We ran r2SCAN+U shifted to the HSE06 gap on MgFe(CO3)2 [P-1] and found that its refractive index n for 589 nm light polarised normal to (001) is 1.60, its 589 nm refractive index along an indicatrix axis inclined at 45° to b is 1.82 and its refractive index n at 15° from [100] (λ = 589 nm) is 1.83. When manganese fluoride (MnF5) [Pnma] is calculated with r2SCAN+U+rVV10 shifted to the HSE06 gap, the refractive index na at 589 nm is 2.39, the refractive index along the b axis at 589 nm is 2.48 and the refractive index for 589 nm light polarised parallel to the c-axis is 1.88. When fergusonite erbium niobate is calculated with r2SCAN shifted to the HSE06 gap, the refractive index along the b axis at 589 nm is 2.09, the refractive index at 589 nm for light polarized almost perpendicular to the bc plane is 2.13 and the RI at 589 nm (8° from the c axis) is 2.22. We ran r2SCAN+rVV10 shifted to the HSE06 gap on C14H8N2O4 [Pc] and found that its refractive index along the b axis at 589 nm is 1.65, its refractive index n at 14° from [100] (λ = 589 nm) is 2.04 and its RI at 589 nm (25° from the c axis) is 2.15.